First-principles data

[r2SCAN+rVV10] CaS(100) with a tetragonal YSi2(001) overlayer, fit 2: shortest distance across the interface = 2.75 Å, interfacial dipole energy = 1.12 eV
[DFT-r2SCAN] MgTa2N3 in P63/mcm, (21-30) surface: surface energy = 2.54 J/m^2